ScInN2 [I41/amd] by r2SCAN -> unit cell volume 192.5 Å³, number of atoms in the cell 16
Al4P3As [Cm, #8] by PBE -> volume of the conventional unit cell 343.8 Å³, number of formula units Z 2
Bi2InS4Cl [C2/m] by r2SCAN -> unit cell volume 387.5 Å³, number of formula units Z 2
YSc2InAlN5 [Imm2] by PBEsol -> volume of the unit cell 232.0 Å³, number of formula units Z 2
Mn2NiF6 [P4_2/mnm, #136] by PBE+U -> unit cell volume 232.9 Å³, number of formula units Z 2
Cs2LiVF6 [I4/mmm, #139] by r2SCAN+rVV10 -> cell volume 617.2 Å³, number of formula units Z 4
Ge7Sn [P3m1, #156] by GFN1-xTB (tight binding) -> unit cell volume 403.9 Å³, number of formula units Z 2
YTiAl2O6 [R3, #146] by MACE-MPA-0 (machine-learned potential) -> volume of the unit cell (hexagonal axes) 312.9 Å³, number of formula units Z 3
TiMoNbC3 [C2, #5] by PET-OMat-S (machine-learned potential) -> unit cell volume 127.8 Å³, number of atoms in the cell 12
Ca4AgGeN2 [Amm2, #38] by r2SCAN -> conventional cell volume 325.2 Å³, number of atoms in the cell 16
Ti2Nb2Sn [R-3m, #166] by r2SCAN -> volume of the conventional unit cell (hexagonal axes) 272.7 Å³, number of atoms in the cell 15
PbSnHfNbO6 [F-43m] by SevenNet-0 (machine-learned potential) -> unit cell volume 564.1 Å³, number of formula units Z 4, volume per atom 14.10 Å³